Simulation summary

CoS$_4$Zn$_3$ (P$\bar{4}$3m) / r2SCAN+rVV10 / magnetic moment per formula unit: 0.00 μB
BeO$_2$Zn (I$\bar{4}$2d) / DFT-r2SCAN / magnetic moment per formula unit: 0.00 μB
AgMnSe$_2$ (P$\bar{3}$m1) / HSE12 / magnetic moment per formula unit: 4.0 μB
Ba2Cu3O4Br2 (I4/mmm) / r2SCAN+U / magnetic moment per formula unit: 1.00 μB
GeMg$_5$Sb$_2$ (R$\bar{3}$m) / r2SCAN+rVV10 / magnetic moment per formula unit: 0.00 μB
ZrMo3Tc4 (Im-3m) / DFT-r2SCAN / magnetic moment per formula unit: 0.00 μB
Ge$_2$O$_6$Pd (P4$_2$/mnm) / DFT-HSE06 / magnetic moment per formula unit: 0.00 μB
H$_2$Mn$_2$O$_6$S (C2/c) / r2SCAN+U / magnetic moment per formula unit: 0.00 μB
CuLi$_2$O$_7$P$_2$ (C2/c) / r2SCAN+U / magnetic moment per formula unit: 0.00 μB
Ba5As2O2 (P4/mmm) / DFT-r2SCAN / magnetic moment per formula unit: 0.00 μB
F$_6$PdRh (R$\bar{3}$) / DFT-r2SCAN / magnetic moment per formula unit: 0.00 μB
Bi$_{15}$Te$_{17}$Y$_{16}$ (P$\bar{4}$2m) / r2SCAN+rVV10 / magnetic moment per formula unit: 0.00 μB